When a film of crystalline MoOs on Al₂O₃ is calculated with r2SCAN meta-GGA (remark: a learned potential made the glass; this method failed its lab check), the effective work function is 4.549 eV.
When a film of AlPd on ZrO₂ is calculated with r2SCAN meta-GGA (remark: a learned potential made the glass; this method failed a lab check: effective work function on HfO₂), the effective work function is 3.92 eV.
When a film of crystalline Nb₃TiN₄ on ZrO₂, with 4.5 interfacial O atoms per nm² is calculated with r2SCAN meta-GGA (remark: a learned potential made the glass; this method failed its lab check), the effective work function is 4.689 eV.
When Ir3Al on amorphous Al2O3 is calculated with r2SCAN meta-GGA (remark: a learned potential made the glass; this method failed a lab check: effective work function on HfO₂), the effective work function is 4.51 eV.
When crystalline Ta3MoN4 on amorphous HfO2 with 2 O/nm² between them is calculated with r2SCAN meta-GGA (remark: a learned potential made the glass; this method failed its lab check), the effective work function is 4.022 eV.
We ran r2SCAN meta-GGA on a film of crystalline W₃MoN₄ on Al₂O₃, with 7 interfacial O atoms per nm² (remark: a learned potential made the glass; this method failed its lab check) and found that its effective work function is 4.738 eV.
When Nb3W on amorphous SiO2 is calculated with r2SCAN meta-GGA (remark: a learned potential made the glass), the effective work function is 3.915 eV and the work function of the parted electrode is 3.815 eV.
We ran r2SCAN meta-GGA on crystalline Ti3Au on amorphous ZrO2 with 4.5 O/nm² between them (remark: a learned potential made the glass; this method failed its lab check) and found that its effective work function is 3.602 eV.
We ran r2SCAN meta-GGA on a film of Sc₃Mg on Al₂O₃ (remark: a learned potential made the glass; this method failed a lab check: effective work function on HfO₂) and found that its effective work function is 3.40 eV.
We ran r2SCAN meta-GGA on a film of crystalline HfAlN₂ on Al₂O₃, with 4.5 interfacial O atoms per nm² (remark: a learned potential made the glass; this method failed its lab check) and found that its effective work function is 3.257 eV.
When crystalline Ni3Ta on amorphous HfO2 with 4.5 O/nm² between them is calculated with r2SCAN meta-GGA (remark: a learned potential made the glass; this method failed its lab check), the effective work function is 4.305 eV.
We ran r2SCAN meta-GGA on largely disordered Mg3V on amorphous HfO2 (remark: a learned potential made the glass; this method failed its lab check) and found that its effective work function is 3.382 eV.
When a film of Au₃Mo on HfSiO₄ is calculated with r2SCAN meta-GGA (remark: a learned potential made the glass; this method failed a lab check: effective work function on HfO₂), the effective work function is 4.853 eV.
We ran r2SCAN meta-GGA on a film of crystalline AgPd on Al₂O₃ (remark: a learned potential made the glass; this method failed its lab check) and found that its effective work function is 4.883 eV.
We ran r2SCAN meta-GGA on a film of crystalline Ni on HfSiO₄, with 4.5 interfacial O atoms per nm² (remark: a learned potential made the glass; this method failed its lab check) and found that its effective work function is 6.075 eV.
We ran r2SCAN meta-GGA on a film of crystalline MoWC₂ on Al₂O₃, with 4.5 interfacial O atoms per nm² (remark: a learned potential made the glass; this method failed its lab check) and found that its effective work function is 4.404 eV.
We ran r2SCAN meta-GGA on a film of crystalline Zr on ZrO₂, with 4.5 interfacial O atoms per nm² (remark: a learned potential made the glass; this method failed its lab check) and found that its effective work function is 3.500 eV.
We ran r2SCAN meta-GGA on a film of Zr₃W on SiO₂ (remark: a learned potential made the glass) and found that its effective work function is 3.583 eV, its work function of the parted electrode is 3.317 eV and its unrelaxed work of separation is 3.000 J/m².
When a film of Au₃La on HfO₂ is calculated with r2SCAN meta-GGA (remark: a learned potential made the glass; this method failed a lab check: effective work function on HfO₂), the effective work function is 3.675 eV.
When crystalline Rh3Zr on amorphous Al2O3 with 2 O/nm² between them is calculated with r2SCAN meta-GGA (remark: a learned potential made the glass; this method failed its lab check), the effective work function is 4.698 eV.
We ran r2SCAN meta-GGA on a film of NbTa on HfSiO₄ (remark: a learned potential made the glass; this method failed a lab check: effective work function on HfO₂) and found that its effective work function is 4.131 eV.
When crystalline Nb3Al on amorphous Al2O3 is calculated with r2SCAN meta-GGA (remark: a learned potential made the glass; this method failed its lab check), the effective work function is 3.872 eV.
When a film of Zn on SiO₂ is calculated with r2SCAN meta-GGA (remark: a learned potential made the glass), the effective work function is 4.106 eV, the work function of the parted electrode is 4.171 eV and the unrelaxed work of separation is 0.197 J/m².
When a film of largely disordered Au₃Lu on HfO₂, with 4.5 interfacial O atoms per nm² is calculated with r2SCAN meta-GGA (remark: a learned potential made the glass; this method failed its lab check), the effective work function is 4.764 eV.
We ran r2SCAN meta-GGA on a film of IrRe on Al₂O₃ (remark: a learned potential made the glass; this method failed a lab check: effective work function on HfO₂) and found that its effective work function is 4.77 eV.
We ran r2SCAN meta-GGA on a film of crystalline TaAlC₂ on Al₂O₃, with 4.5 interfacial O atoms per nm² (remark: a learned potential made the glass; this method failed its lab check) and found that its effective work function is 3.983 eV.